crystal & symmetry & theory & result \\
\hline
SrNi4Si & P2_1/m & DFT (r2SCAN) & unit-cell volume (Z = 2) 187.4 Å³ \\
AlB2-type zirconium diboride & - & HSE06+D3 & cell volume V (Z = 1) 29.49 Å³ \\
Fe10SnPb & C2/m & DFT (PBEsol) & volume of the unit cell (24 atoms) 301.4 Å³ \\
SrRhF6 & R-3m & DFT (PBEsol) & cell volume V (hexagonal axes, Z = 3) 312.4 Å³ \\
NbSeI & R3m & r2SCAN+rVV10 & cell volume V (hexagonal axes, Z = 12) 954.7 Å³ \\
RbLuO2 & R-3m & DFT (r2SCAN) & cell volume (hexagonal axes) 194.9 Å³; number of atoms in the cell 12 \\
Li4AgCl5 & R3m & DFT (r2SCAN) & unit cell volume (hexagonal axes, 30 atoms) 647.0 Å³; volume per atom 21.57 Å³ \\
LaYAl2 & Amm2 & DFT (PBEsol) & unit cell volume (Z = 2) 213.3 Å³; volume per atom 26.66 Å³ \\
MgYAlPb2 & P3m1 & N12 & unit cell volume 132.9 Å³; number of formula units Z 1 \\
ordered RbAgSe0.5Te0.5 & P-6m2 & DFT (PBEsol) & conventional cell volume 186.6 Å³; number of atoms in the cell 6; volume per atom 31.09 Å³ \\
CaF2 (calcium fluoride) & P4_2/mnm & PET-MAD-S 1.6 (machine-learned potential) & unit-cell volume 95.51 Å³; number of atoms in the cell 6 \\
Ga2TeSe & P-3m1 & r2SCAN+D4 & unit cell volume 221.6 Å³; number of formula units Z 2 \\
Pd4Pt2Ge3 & Amm2 & DFT (r2SCAN) & cell volume V 274.4 Å³; number of formula units Z 2 \\
SnGeSSe & Pmmn & DFT (PBEsol) & volume of the conventional unit cell 179.6 Å³; number of formula units Z 2; volume per atom 22.45 Å³ \\
BaCaTa2O6 & Fm-3m & DFT (PBEsol) & volume of the unit cell 526.2 Å³; number of formula units Z 4; volume per atom 13.16 Å³ \\
MoWS4 & P-6m2 & rVV10 & unit cell volume 111.4 Å³; number of formula units Z 1 \\